formula, space group, functional, unit cell volume (16 atoms) [Å³]
La2RhPtSi4, Amm2, DFT (r2SCAN), 307.0